Simulation summary

lanthanum yttrium nitride (LaY3N4) (Cmmm, #65) by PBEsol => unit cell volume 244.1 Å³, number of atoms in the cell 16
Sn (Pm-3m, #221) by PBEsol => unit cell volume 28.03 Å³, number of atoms in the cell 1
titanium thallium tin carbide (Ti6TlSnC2) (Fm-3m, #225) by PBEsol => unit cell volume (Z = 4) 593.1 Å³, volume per atom 14.83 Å³
CuSn intermetallic (Pm-3m, #221) by r2SCAN => unit cell volume 36.74 Å³, number of atoms in the cell 2
calcium zinc arsenide (CaZn3As3) (P6_3mc, #186) by r2SCAN => unit cell volume 298.9 Å³, number of formula units Z 2
La5AgSn2 (I4/mmm) by r2SCAN => unit cell volume 489.8 Å³, number of atoms in the cell 16, volume per atom 30.61 Å³
HfCu2 intermetallic (P6/mmm, #191) by rSCAN => unit cell volume (Z = 1) 44.57 Å³, volume per atom 14.86 Å³
titanium tin platinum sulfide (Ti2Sn2PtS10) (P-3m1, #164) by r²SCAN+rVV10 => unit cell volume (15 atoms) 312.0 Å³, volume per atom 20.80 Å³
K2Ni2HfSe4 (P-1) by r2SCAN => unit cell volume 204.8 Å³, number of atoms in the cell 9
MgTaPt2 (P4/mmm) by vdW-DF-C09 => unit cell volume 62.68 Å³, number of formula units Z 1
barium vanadium oxide (BaV2O6) (C222, #21) by r2SCAN => unit cell volume 851.6 Å³, number of atoms in the cell 54, volume per atom 15.77 Å³
hcp Ni by r2SCAN => unit cell volume 21.16 Å³, number of atoms in the cell 2